DFT-PBEsol run on orthorhombic LiBO2 (Pna21), window: 770 1250 (remark: with a line 82% as strong at 834 cm⁻¹) finished: wavenumber of the most intense infrared band in the 770–1250 cm⁻¹ region = 885 cm⁻¹